DFT results

zirconium thallium carbide MAX phase by r2SCAN + SOC (remark: The undoped crystal's own electrons and holes change the coefficient by 10 μV/K or more up to 10²¹ per cm³ at 300 K, up to 10²¹ at 600 K and up to 10²¹ at 900 K, and the second set's often at heavier doping and lower temperature too. Those values hang on the overlap, and on giving electrons and holes the same relaxation time. r2SCAN can close a real gap. HSE06 gives these bands no gap) -> undoped a-axis Seebeck coefficient at 300 K 10 μV K⁻¹, undoped a-axis Seebeck coefficient at 600 K 17 μV K⁻¹, undoped a-axis Seebeck coefficient at 900 K 22 μV K⁻¹, intrinsic S_cc(300 K) 13 μV K⁻¹, intrinsic S_cc(600 K) -2 μV K⁻¹, intrinsic S_cc(900 K) -18 μV K⁻¹
IrCo₆Pt [P6̄m2, no. 187] by MACE-MPA-0 (machine-learned potential) -> formation enthalpy -0.03 eV per atom
La₄AuSe₃ [P2/c, no. 13] by r2SCAN+rVV10 -> per-atom electron population of the occupied La(5d) states 2.2, normalized first moment of the occupied La 5d projected density of states about E_F -2.75 eV, per-atom electron population of the occupied La(4f) states 0.2, normalized first moment of the occupied La 4f projected density of states about E_F -2.65 eV, per-atom electron population of the occupied Au(5d) states 9.5, normalized first moment of the occupied Au 5d projected density of states about E_F -5.17 eV
D019 WIr₃, at 300 K by r²SCAN -> median free path ℓ of the phonons that carry heat 38 nm, median group speed of heat-conducting phonon modes 1.6 km s⁻¹, median lifetime of heat-carrying phonons 25 ps
LiV₃O₆ [R3, no. 146] by r²SCAN -> net spin moment 0.40 Bohr magnetons per atom
La₄SnPTe₂ [P2/m, no. 10] by r2SCAN+rVV10 -> volume per atom 32.8 Å³ per atom
Tl₂Hg₂PtBr₈ [C2/m, no. 12] by r2SCAN+rVV10 -> formation enthalpy -0.63 eV per atom
Ca₂Co [C2/m, no. 12] by r2SCAN+rVV10 -> mean net atomic charge of Ca from Bader analysis 0.97 e, mean net atomic charge of Co from Bader analysis -1.91 e
GaSnF₄ [C2/m, no. 12], electrons by HSE06 + SOC -> Seebeck coefficient (1e+18 cm⁻³ doping, 300 K) -511 μV K⁻¹, Seebeck coefficient (1e+19 cm⁻³ doping, 300 K) -321 μV K⁻¹, Seebeck coefficient (1e+20 cm⁻³ doping, 300 K) -170 μV K⁻¹, Seebeck coefficient (1e+21 cm⁻³ doping, 300 K) -68 μV K⁻¹
BaTa₆O₁₆ [Amm2, no. 38] by GW (G0W0@r2SCAN) -> computed direct gap E_g^dir 4.72 eV, renormalisation factor Z at the valence-band maximum 0.75, spectral weight of the quasiparticle peak at the CBM 0.81, computed band gap in the presence of spin-orbit coupling 3.97 eV, computed min. direct gap (incl. SOC) 4.69 eV
IrAu2Zn3 [Cmmm] by r²SCAN -> DOS at the Fermi level (SOC included) 0.25 per eV per atom
CsCmSe2 [R-3m] by r2SCAN+rVV10 -> average electron effective mass 0.53 m₀